DFT results

* AlSeBr (space group Pnma): r2SCAN+rVV10 computed energy band gap 3.46 eV
* Cd3MgNaP3 (space group R3m, rhombohedral): DFT (r2SCAN) density 4.42 g/cc, energy relative to competing phases -3 meV atom⁻¹, cohesive energy 2.43 eV per atom